compound, theory, remark, calculated Tauc gap [eV], refractive index at 633 nm
amorphous Ta70Si21La9 oxide, r2SCAN with HSE06's shift, a learned potential made the glass, 4.901, 1.966
amorphous Ta51Zr28Bi21 oxide, r2SCAN with HSE06's shift, a learned potential made the glass, 4.39, 2.188